RhPd2Au (R-3m) was studied in r2SCAN, where its Rh-site μ_spin magnitude (incl. SOC) equals 1.26 μ_B, its Pd-site μ_spin magnitude (incl. SOC) equals 0.37 μ_B and its total spin moment (SOC included) equals 1.95 μB per formula unit.
Within PBEsol, the point defect v_Al[0] in ordered FeGa0.5Al0.5 (P4/mmm) (32-atom host supercell) (remark: doubtful) is found to have a net magnetic moment of the simulation cell (spin only) of 12.66 μ_B.